Computed values

At the r²SCAN+rVV10 level, a randomly mixed alloy of CdSnxSi1−xAs2 (x = 0.9) (space group I-42d, #122) shows a mixing energy of 3.0 meV/atom, an interaction parameter of 0.132 eV per shared site, a density of 5.61 g/cm³ and a volume above Vegard's law of 0.0 %.
At the r²SCAN+rVV10 level, a random alloy of In2Se2.778O0.222 (space group P61) shows a mixing energy of 14.4 meV/atom, an interaction parameter of 0.350 eV per shared site, a density of 5.39 g/cm³ and a volume above Vegard's law of -0.2 %.
According to r²SCAN, a randomly mixed alloy of TiC1−xNx (x = 0.767) (space group Fm-3m, #225) has a mixing energy of -22.1 meV/atom, an interaction parameter of -0.247 eV per shared site, a density of 5.30 g/cm³ and a volume above Vegard's law of 0.0 %.